Calculated properties

formula & symmetry & theory & unit-cell volume (hexagonal axes) [Å³] & number of formula units Z \\
\hline
Ta$_{2}$LiNaSe$_{6}$ & R3 & GGA-PBE & 712.1 & 3 \\